We ran PBEsol+DMFT on TaVPt6 [Cmmm] (+1.6% isotropic strain within the (001) plane) and found that its coefficient of the T-linear term in the electronic heat capacity is 16.936 mJ/(mol K²).
We ran PBEsol+DMFT on RuCo2Ni2Al5 [Cm] and found that its coefficient of the T-linear term in the electronic heat capacity is 33.64 mJ/(mol K²).
When HfRu4Zn2Ge [P4/mmm] is calculated with PBEsol+DMFT, the coefficient of the T-linear term in the electronic heat capacity is 23.096 mJ/(mol K²).
We ran PBEsol+DMFT on TiAu3 [Fmmm] and found that its coefficient of the T-linear term in the electronic heat capacity is 10.368 mJ/(mol K²).
When Fe2Co5RuGa8 [I4/mmm] is calculated with PBEsol+DMFT, the coefficient of the T-linear term in the electronic heat capacity is 62.22 mJ/(mol K²).
We ran PBEsol+DMFT on Pt2NiSi3 [R3m] (-2% isotropic strain within the (11-20) plane) and found that its coefficient of the T-linear term in the electronic heat capacity is 6.102 mJ/(mol K²).
When Nb4C5 [I4/m] is calculated with PBEsol+DMFT, the coefficient of the T-linear term in the electronic heat capacity is 7.956 mJ/(mol K²).
We ran PBEsol+DMFT on NiPdSi2 [P4mm] and found that its coefficient of the T-linear term in the electronic heat capacity is 2.752 mJ/(mol K²).
When TiBi [P6_3/mmc] (initially NiAs-type) is calculated with PBEsol+DMFT, the coefficient of the T-linear term in the electronic heat capacity is 8.186 mJ/(mol K²).
When Sr2FePtSn6 [Amm2] is calculated with PBEsol+DMFT, the coefficient of the T-linear term in the electronic heat capacity is 11.28 mJ/(mol K²).
When Y6CoBiSb [P-6] (+3% isotropic strain within the (10-10) plane) is calculated with PBEsol+DMFT, the coefficient of the T-linear term in the electronic heat capacity is 37.917 mJ/(mol K²).
We ran PBEsol+DMFT on Nb4Al3 [P6/mmm] and found that its coefficient of the T-linear term in the electronic heat capacity is 18.060 mJ/(mol K²).
We ran PBEsol+DMFT on Hf2Mo [Cmcm] (+2% strain applied along the [010] axis) and found that its coefficient of the T-linear term in the electronic heat capacity is 9.474 mJ/(mol K²).
We ran PBEsol+DMFT on VNiAs [Pnma] (+1% strain applied along the [100] axis) and found that its coefficient of the T-linear term in the electronic heat capacity is 3.711 mJ/(mol K²).
We ran PBEsol+DMFT on ZrFe2B4 [Immm] and found that its coefficient of the T-linear term in the electronic heat capacity is 31.745 mJ/(mol K²).
When AgCo2Al3 [P4/mmm] is calculated with PBEsol+DMFT, the coefficient of the T-linear term in the electronic heat capacity is 10.314 mJ/(mol K²).
We ran PBEsol+DMFT on HfNiCuAl [P-3m1] and found that its coefficient of the T-linear term in the electronic heat capacity is 5.128 mJ/(mol K²).
We ran PBEsol+DMFT on CrCo3 [I4/mmm] and found that its coefficient of the T-linear term in the electronic heat capacity is 27.748 mJ/(mol K²).
When the (100) facet of ScRh2Si2 [I4/mmm] (3.9 Å thick film) is calculated with PBEsol+DMFT, the coefficient of the T-linear term in the electronic heat capacity is 9.565 mJ/(mol K²).
When Ti3VAl2N2 [P-3m1] (P-3m1 configuration, 17% heteroatomic pairs) is calculated with PBEsol+DMFT, the coefficient of the T-linear term in the electronic heat capacity is 14.232 mJ/(mol K²).
We ran PBEsol+DMFT on RuBi2O6 [C2/m] and found that its coefficient of the T-linear term in the electronic heat capacity is 6.075 mJ/(mol K²).
When NiGe3S2Te2 [R-3m] is calculated with PBEsol+DMFT, the coefficient of the T-linear term in the electronic heat capacity is 13.752 mJ/(mol K²).
When FeGaAl [I4mm] is calculated with PBEsol+DMFT, the coefficient of the T-linear term in the electronic heat capacity is 2.154 mJ/(mol K²).
We ran PBEsol+DMFT on NbFeAs [P-62m] (remark: not the ground state) and found that its coefficient of the T-linear term in the electronic heat capacity is 21.438 mJ/(mol K²).
We ran PBEsol+DMFT on a (100)-cut slab of WMoCr (~9 Å thick, indexed on the ordered crystal's axes) and found that its coefficient of the T-linear term in the electronic heat capacity is 9.129 mJ/(mol K²).
When Ti3Sn [Pm-3m] (under +3.38% shear between [110] and [001]) is calculated with PBEsol+DMFT, the coefficient of the T-linear term in the electronic heat capacity is 19.024 mJ/(mol K²).
When CoRh6Pt [P4/mmm] is calculated with PBEsol+DMFT, the coefficient of the T-linear term in the electronic heat capacity is 49.280 mJ/(mol K²).
When Sr2CuO4 [I4/mmm] is calculated with PBEsol+DMFT, the coefficient of the T-linear term in the electronic heat capacity is 2.030 mJ/(mol K²).
We ran PBEsol+DMFT on Ru3Ge2 [P-3m1] and found that its coefficient of the T-linear term in the electronic heat capacity is 18.830 mJ/(mol K²).
When MoMn2Ga [Fm-3m] is calculated with PBEsol+DMFT, the coefficient of the T-linear term in the electronic heat capacity is 52.72 mJ/(mol K²).
We ran PBEsol+DMFT on TaW2Mo [C2/m] and found that its coefficient of the T-linear term in the electronic heat capacity is 3.356 mJ/(mol K²).
We ran PBEsol+DMFT on ZrV3C4 [Pm-3m] (fixed TaV3C4 cell) and found that its coefficient of the T-linear term in the electronic heat capacity is 11.184 mJ/(mol K²).